According to PBE, alpha-Sn [Fd-3m] has a unit-cell volume (8 atoms) of 298.4 Å³. According to HSE06, rhombohedral MgRh5 [#155] has a cell volume V (hexagonal axes, 18 atoms) of 248.8 Å³ and a volume per atom of 13.82 Å³. According to PW91, rock-salt SrTe has a volume of the conventional unit cell of 302.5 Å³, a number of formula units Z of 4 and a volume per atom of 37.81 Å³. According to r²SCAN, orthorhombic MoIrCo2 [#38] has a volume of the unit cell (16 atoms) of 203.1 Å³ and a volume per atom of 12.70 Å³. According to PBEsol, monoclinic HfSn3O8 [#8] has a unit cell volume (24 atoms) of 340.7 Å³. According to B3LYP, orthorhombic Ba2HgS5 [#62] has a unit cell volume of 960.0 Å³ and a number of atoms in the cell of 32. At the PBEsol level, tetragonal LiHg2GaTe4 [#121] shows a cell volume V (Z = 2) of 509.0 Å³ and a volume per atom of 31.81 Å³. According to PET-OMat-S (machine-learned potential), SnWO5 [Pmn21] (remark: doubtful) has a unit cell volume of 203.9 Å³ and a number of atoms in the cell of 14. According to r2SCAN+rVV10, monoclinic BaY2Hf4S12 [#12] has a unit cell volume of 976.2 Å³ and a number of atoms in the cell of 38. According to PBEsol, rhombohedral MnSe [#166] has a unit cell volume (hexagonal axes, Z = 3) of 111.6 Å³. According to PBE, monoclinic Sb2AsNF [#12] has a unit cell volume of 437.2 Å³, a number of atoms in the cell of 20 and a volume per atom of 21.86 Å³. According to MACE-MPA-0+D3(BJ) (machine-learned potential), orthorhombic Na2ZnGeO4 [#20] has a unit cell volume (32 atoms) of 435.5 Å³. According to PBEsol, AlSb has a volume of the unit cell of 233.2 Å³ and a number of atoms in the cell of 8. According to PBE, C14 Be2Cr (remark: doubtful) has a cell volume of 106.1 Å³ and a number of atoms in the cell of 12. According to r2SCAN+rVV10, monoclinic RbAuBr4 [#14] has a unit-cell volume of 391.0 Å³ and a number of formula units Z of 2. According to PBEsol, tetragonal Cs2LuInI6 [#139] has a unit cell volume of 945.9 Å³, a number of atoms in the cell of 20 and a volume per atom of 47.29 Å³.